DFT results

When F on O's site in Ba2Si3O8 (P21) (site 2a at 0.15 0.36 0.35) is calculated with HSE06, the (+/−) CTL above the VBM is 3.93 eV and the (+/−) CTL below the CBM is 2.37 eV.
When a mercury vacancy defect in ordered HgGe0.5Si0.5As2 (I-4) (crystallographic site 2c, frac. coords. [0, 0.5, 0.25]) is calculated with r2SCAN+rVV10 with HSE06 band edges, the (0/−) CTL above the VBM is 0.04 eV and the (0/−) CTL below the CBM is 0.05 eV.
When a fluorine dopant on an oxygen site in baddeleyite TiO2 (Wyck. 4e, frac. coords [0.44, 0.18, 0.65]) is calculated with HSE06 (remark: further charges may be stable), the (+/0) CTL above the VBM is 3.26 eV and the (+/0) CTL below the CBM is 0.58 eV.
When a nitrogen dopant on an oxygen site in ordered K1.5Na0.5ThO3 (C2/c) (8f site at (0.15, 0.27, 0.65)) is calculated with HSE06, the (+/0) CTL above the VBM is 1.18 eV, the (+/0) CTL below the CBM is 4.08 eV, the (0/−) CTL above the VBM is 2.53 eV and the (0/−) CTL below the CBM is 2.73 eV.
We ran HSE06 on a chromium dopant on a magnesium site in AgMg2AlSe4 (I-42m) and found that its (+/0) CTL above the VBM is 0.50 eV, its (+/0) CTL below the CBM is 2.41 eV, its (0/−) CTL above the VBM is 2.42 eV and its (0/−) CTL below the CBM is 0.49 eV.
When N on O's site in CdMoTeO6 (P-421m) (site 4e at 0.28 0.78 0.79) is calculated with DD-RSH-CAM (remark: further charges may be stable), the (3+/−) CTL above the VBM is 2.10 eV and the (3+/−) CTL below the CBM is 3.13 eV.
We ran HSE06 on an aluminum dopant on a hafnium site in OII-HfO2 and found that its (+/−) CTL above the VBM is 1.58 eV and its (+/−) CTL below the CBM is 3.40 eV.
When a zinc dopant on an indium site neighboring a hafnium dopant on an indium site in bixbyite In2O3 (Ia-3) is calculated with r²SCAN, the (+/0) CTL above the VBM is 0.19 eV.